| Compound | Symmetry | Method | Result |
|---|---|---|---|
| ordered W0.5Mo0.5Te0.5S1.5 | P3m1 | r2SCAN+rVV10 | elastic stiffness constant C11 211 GPa; elastic stiffness constant C12 58.6 GPa; elastic stiffness constant C13 10.9 GPa; elastic stiffness constant C33 50.7 GPa; elastic stiffness constant C44 15.8 GPa; elastic stiffness constant C14 -0.1 GPa |
| ZrTi4In3 | P4/mmm | r²SCAN | elastic stiffness constant C11 133 GPa; elastic stiffness constant C12 108 GPa; elastic stiffness constant C13 63.0 GPa; elastic stiffness constant C33 144 GPa; elastic stiffness constant C44 61.3 GPa; elastic stiffness constant C66 93.8 GPa |